First-principles data

crystal	space group	method	electronic heat capacity coefficient γ [mJ/(mol K²)]
Zr₂RuZn	P4/mmm	PBEsol+DMFT	4.444